1. Ni6In2N (111) (Fm-3m), 4.3 Å film: PBEsol+DMFT Sommerfeld constant 79.983 mJ/(mol K²)
2. RbBiTe2 (R-3m): r2SCAN+rVV10 phonon entropy Sph(50 K) 46.8 J/(mol K), phonon entropy Sph(100 K) 101.6 J/(mol K), phonon entropy Sph(200 K) 166.4 J/(mol K), phonon entropy Sph(298 K) 205.6 J/(mol K), phonon entropy Sph(600 K) 274.8 J/(mol K), phonon entropy Sph(1000 K) 325.6 J/(mol K)
3. a-ZrO2-TiO2 (33 mol% TiO2, balance ZrO2): r2SCAN+rVV10 (remark: a learned potential made the glass) vibrational entropy at 300 K 2.16 k_B per atom, zero-point vibrational energy 70.7 meV atom⁻¹
4. strontium nitride fluoride (Sr2NF) (R-3m): r2SCAN phonon entropy Sph(50 K) 10.4 J/(mol K), phonon entropy Sph(100 K) 39.2 J/(mol K), phonon entropy Sph(200 K) 88.8 J/(mol K), phonon entropy Sph(298 K) 123.6 J/(mol K), phonon entropy Sph(600 K) 190.0 J/(mol K), phonon entropy Sph(1000 K) 240.4 J/(mol K)
5. Hf2CrCd (P4/mmm): PBEsol+DMFT Sommerfeld constant 8.880 mJ/(mol K²)
6. MoMnFe2 (F-43m): r2SCAN energy above the convex hull 156 meV atom⁻¹, E_coh 4.39 eV atom⁻¹, total density of states (TDOS) at EF 0.72 per eV per atom, γ_bare 6.76 mJ/(mol K²), mass density 8.67 g/cm^3
7. Cu2NiO3 (Pmmn): harmonic phonons (r2SCAN, with PBEsol+U's Born charges) r2SCAN vibrational entropy at 298 K 126.0 J/(mol K), lattice specific heat at 298 K in the harmonic approximation (r2SCAN) 121.8 J/(mol K), max. phonon frequency at q = 0 (r2SCAN, without NAC) 542 cm-1, largest imaginary phonon frequency (r2SCAN, given as negative, 0 if none) 0 cm-1, min ω_opt(Γ) (r2SCAN, < 0 if imaginary) 91 cm-1, mean vibrational frequency from the r²SCAN functional 309 cm-1
8. Nb3Pd, (010)-oriented slab, about 9 Å thick ({110} on the underlying cubic axes): PBEsol+DMFT Sommerfeld constant 11.672 mJ/(mol K²)
9. Ti4Pt2Si3Ge (Amm2): PBEsol+DMFT Sommerfeld constant 19.44 mJ/(mol K²)
10. Ti2Pd2In, (100)-oriented slab, about 11 Å thick (on the ordered crystal's own axes), with Pt for the outermost Pd: PBEsol+DMFT Sommerfeld constant 21.385 mJ/(mol K²)
11. rock-salt YP (Fm-3m): PET-OMAD-S (machine-learned potential) average linear thermal expansion coefficient at 300 K 10.58 ppm/°C, overall Grueneisen parameter (T = 300 K) 1.698, constant-pressure heat capacity at 300 K 46.44 J/(mol K), entropy at 298.15 K 56.38 J/(mol K)
12. LaZn9Al2 (I41/amd): a learned potential, quasi-harmonic to first order, at constant pressure, without any electrons' part, on a structure that the potential relaxed and DFT didn't MLIP-predicted specific heat at constant pressure at 300 K 296 J/(mol K)